r2SCAN meta-GGA gives SrBiO(AsO4) (space group P-1) (at 600 K) a median free path (heat carriers) of 13 nm, a median speed (heat carriers) of 2.2 km/s and a median lifetime (heat carriers) of 5.3 ps.
r2SCAN meta-GGA predicts that SrLa2O4 (space group Fd-3m) (at 600 K) has a median free path (heat carriers) of 41 nm, a median speed (heat carriers) of 2.4 km/s and a median lifetime (heat carriers) of 17 ps.
r2SCAN+rVV10 gives Se2S (space group C2) (at 600 K) a median free path (heat carriers) of 5.1 nm, a median speed (heat carriers) of 1.9 km/s and a median lifetime (heat carriers) of 2.4 ps.
r2SCAN meta-GGA gives MgAs2O4 (space group P4_2/mbc) (at 600 K) a median free path (heat carriers) of 17 nm, a median speed (heat carriers) of 3.0 km/s and a median lifetime (heat carriers) of 5.5 ps.
r2SCAN meta-GGA gives Ba2Ca(BO3)2 (space group C2/m) (at 300 K) a median free path (heat carriers) of 18 nm, a median speed (heat carriers) of 2.5 km/s and a median lifetime (heat carriers) of 6.4 ps.
r2SCAN meta-GGA predicts that SrBiVO5 (space group P-1) (at 300 K) has a median free path (heat carriers) of 24 nm, a median speed (heat carriers) of 2.3 km/s and a median lifetime (heat carriers) of 9.8 ps.
r2SCAN meta-GGA predicts that NaCaAsO4 (space group Pnma) (at 600 K) has a median free path (heat carriers) of 10 nm, a median speed (heat carriers) of 2.9 km/s and a median lifetime (heat carriers) of 3.2 ps.
r2SCAN+rVV10 predicts that KLaSiSe4 (space group P21) (at 300 K) has a median free path (heat carriers) of 12 nm, a median speed (heat carriers) of 1.6 km/s and a median lifetime (heat carriers) of 7.3 ps.
r2SCAN meta-GGA predicts that BaSi(PO4)2 (space group C2/m) (at 300 K) has a median free path (heat carriers) of 6.3 nm, a median speed (heat carriers) of 3.1 km/s and a median lifetime (heat carriers) of 1.9 ps.
r2SCAN+rVV10 predicts that Ge2SeS (space group P2_1/m) (at 600 K) has a median free path (heat carriers) of 11 nm, a median speed (heat carriers) of 1.8 km/s and a median lifetime (heat carriers) of 5.8 ps.
r2SCAN+U gives CoNbO4 (space group C2/m) (at 300 K) a median free path (heat carriers) of 100 nm, a median speed (heat carriers) of 3.8 km/s and a median lifetime (heat carriers) of 21 ps.
r2SCAN meta-GGA gives Mn2TiS4 (space group Imma) (at 300 K) a median free path (heat carriers) of 50 nm, a median speed (heat carriers) of 2.9 km/s and a median lifetime (heat carriers) of 13 ps.
r2SCAN+U predicts that Zn2CrV3O8 (space group R-3) (at 600 K) has a median free path (heat carriers) of 53 nm, a median speed (heat carriers) of 3.6 km/s and a median lifetime (heat carriers) of 14 ps.
r2SCAN+U gives MnTi2GeO6 (space group R3) (at 300 K) a median free path (heat carriers) of 6.2 nm, a median speed (heat carriers) of 2.9 km/s and a median lifetime (heat carriers) of 1.7 ps.
r2SCAN meta-GGA gives Ca2Hf3O8 (space group C2/m) (at 600 K) a median free path (heat carriers) of 26 nm, a median speed (heat carriers) of 2.8 km/s and a median lifetime (heat carriers) of 9.1 ps.
r2SCAN+rVV10 predicts that Sr3P2 (space group I-42d) (at 600 K) has a median free path (heat carriers) of 17 nm, a median speed (heat carriers) of 2.3 km/s and a median lifetime (heat carriers) of 5.7 ps.
r2SCAN+rVV10 predicts that SbP5 (space group Cm) (at 300 K) has a median free path (heat carriers) of 25 nm, a median speed (heat carriers) of 2.7 km/s and a median lifetime (heat carriers) of 7.6 ps.
r2SCAN meta-GGA gives BaAu2O4 (space group I4_1/a) (at 300 K) a median free path (heat carriers) of 85 nm, a median speed (heat carriers) of 2.1 km/s and a median lifetime (heat carriers) of 34 ps.
r2SCAN+rVV10 predicts that Ca4Se3S (space group P4/mmm) (at 300 K) has a median free path (heat carriers) of 36 nm, a median speed (heat carriers) of 2.7 km/s and a median lifetime (heat carriers) of 14 ps.
r2SCAN+U gives Sr2MnAsO6 (space group I4/m) (at 600 K) a median free path (heat carriers) of 7.1 nm, a median speed (heat carriers) of 3.2 km/s and a median lifetime (heat carriers) of 2.2 ps.
r2SCAN meta-GGA predicts that BaPdF4 (space group I4/mcm) (at 300 K) has a median free path (heat carriers) of 27 nm, a median speed (heat carriers) of 1.8 km/s and a median lifetime (heat carriers) of 13 ps.
r2SCAN meta-GGA predicts that tetragonal double perovskite barium holmium tantalate (at 300 K) has a median free path (heat carriers) of 2.3 nm, a median speed (heat carriers) of 2.2 km/s and a median lifetime (heat carriers) of 1.1 ps.
r2SCAN+rVV10 predicts that KSnAsS5 (space group Pbam) (at 300 K) has a median free path (heat carriers) of 6.8 nm, a median speed (heat carriers) of 1.7 km/s and a median lifetime (heat carriers) of 3.6 ps.
r2SCAN+U predicts that CuFeAsO6 (space group C2/c) (at 600 K) has a median free path (heat carriers) of 14 nm, a median speed (heat carriers) of 3.6 km/s and a median lifetime (heat carriers) of 3.5 ps.
r2SCAN meta-GGA predicts that La7GdO12 (space group I2_12_12_1) (at 600 K) has a median free path (heat carriers) of 45 nm, a median speed (heat carriers) of 2.6 km/s and a median lifetime (heat carriers) of 14 ps.
r2SCAN+rVV10 gives SrTe2 (space group I4/mcm) (at 300 K) a median free path (heat carriers) of 14 nm, a median speed (heat carriers) of 1.7 km/s and a median lifetime (heat carriers) of 8.5 ps.
r2SCAN+U predicts that Ni2CrTi3(PO4)6 (space group R3) (at 300 K) has a median free path (heat carriers) of 37 nm, a median speed (heat carriers) of 3.9 km/s and a median lifetime (heat carriers) of 8.1 ps.
r2SCAN+rVV10 gives Ba3Mn2S6 (space group I4/mmm) (at 300 K) a median free path (heat carriers) of 12 nm, a median speed (heat carriers) of 2.1 km/s and a median lifetime (heat carriers) of 5.9 ps.
r2SCAN meta-GGA gives clinopyroxene MgGeO3 (space group C2/c) (at 600 K) a median free path (heat carriers) of 28 nm, a median speed (heat carriers) of 3.9 km/s and a median lifetime (heat carriers) of 6.7 ps.
r2SCAN meta-GGA gives Y2RhSbO7 (space group Imma) (at 600 K) a median free path (heat carriers) of 32 nm, a median speed (heat carriers) of 3.7 km/s and a median lifetime (heat carriers) of 8.3 ps.
r2SCAN+U predicts that MnIn2SnO6 (space group R3) (at 600 K) has a median free path (heat carriers) of 36 nm, a median speed (heat carriers) of 3.0 km/s and a median lifetime (heat carriers) of 9.3 ps.
r2SCAN meta-GGA predicts that Sr3CuPtO6 (space group C2/c) (at 300 K) has a median free path (heat carriers) of 30 nm, a median speed (heat carriers) of 2.7 km/s and a median lifetime (heat carriers) of 10 ps.